Simulation summary

* NbCuAl (#107), (100) facet, 7.2 Å thin film: DFT-PBEsol γ_surf 2.4 J m-2
* MnFe2B2 (Cmmm), (101) surface: DFT (r2SCAN) γ_surf 2.5 J m-2
* CsBiSiS4 (P21/c), (101) surface: r2SCAN+rVV10 γ_surf 0.3 J m-2
* BiSnSbO6 (#149), (2-1-12) facet: DFT (r2SCAN) γ_surf 1.0 J m-2
* double perovskite Sr2TbRuO6, (010) facet: DFT (r2SCAN) γ_surf 1.3 J m-2
* LaYGa2 (#123), (110) facet, 20.5 Å thin film: DFT (r2SCAN) γ_surf 1.0 J m-2
* V4NiB4 (#12), (20-1) facet, spin polarization neglected: DFT (r2SCAN) γ_surf 3.6 J m-2
* SbAsO4 (#11), (011) facet, Sb-terminated, with O and 2 O beneath: r2SCAN+rVV10 γ_surf 0.6 J m-2
* Zr3BSe3 (#11), (001) facet: DFT (r2SCAN) γ_surf 0.3 J m-2
* AgOF (C2/m), (010) surface, 9.6 Å film: r2SCAN+D3(BJ) γ_surf 0.3 J m-2
* Ti5TaOs4 (#166), (11-23) facet: DFT (r2SCAN) γ_surf 2.8 J m-2
* MgInAlTe4 (#82), (100) facet: DFT (r2SCAN) γ_surf 0.4 J m-2